Task: estimate the r2SCAN+rVV10 with HSE06 band edges result for the 2D heterostructure SnS/BiOBr (remark: this method failed a lab check: barrier for holes).
Answer: band offset VBM(BiOBr) − VBM(SnS) -2.822 eV

Task: estimate the r2SCAN+rVV10 with HSE06 band edges result for MoSeS on MoSe2 (remark: this method failed a lab check: barrier for holes).
Answer: band offset VBM(MoSe2) − VBM(MoSeS) 0.640 eV

Task: estimate the r2SCAN+rVV10 with HSE06 band edges result for GaSe on MoSSe (remark: this method failed a lab check: barrier for holes).
Answer: band offset VBM(MoSSe) − VBM(GaSe) 0.755 eV

Task: estimate the r2SCAN+rVV10 with HSE06 band edges result for the 2D heterostructure PtTeS/HfSe2 (remark: this method failed a lab check: barrier for holes).
Answer: band offset VBM(HfSe2) − VBM(PtTeS) 0.541 eV

Q: What does r2SCAN+rVV10 with HSE06 band edges give for the 2D heterostructure MoSTe/WTeSe (remark: this method failed a lab check: barrier for holes)?
A: The band offset VBM(WTeSe) − VBM(MoSTe) is -0.591 eV.

Q: What does r2SCAN+rVV10 with HSE06 band edges give for InSe on GaS (remark: this method failed a lab check: barrier for holes)?
A: The band offset VBM(GaS) − VBM(InSe) is -0.381 eV.

Task: estimate the r2SCAN+rVV10 with HSE06 band edges result for the 2D heterostructure PbI2/CdI2 (remark: this method failed a lab check: barrier for holes).
Answer: band offset VBM(CdI2) − VBM(PbI2) 0.126 eV

Task: estimate the r2SCAN+rVV10 with HSE06 band edges result for the 2D heterostructure WSi2N4/GeSe (remark: this method failed a lab check: barrier for holes).
Answer: band offset VBM(GeSe) − VBM(WSi2N4) 0.756 eV